Computed values

| crystal | symmetry | functional | result |
|---|---|---|---|
| Cs4Rb3TlI8 | No. 166 | r²SCAN+rVV10 | field gradient Vzz (Rb) 0.90 ×10²¹ V/m²; field gradient's asymmetry (Rb) 0.38; quadrupole coupling size (Rb) 2.91 MHz; highest NQR line (Rb) 1.49 MHz; field gradient Vzz (Tl) 1.07 ×10²¹ V/m²; field gradient's asymmetry (Tl) 0.00 |
| GaSiAsS | No. 156 | r²SCAN+rVV10 | energy above hull 82 meV/atom; cohesive energy 3.92 eV/atom; density 3.79 g/cm³ |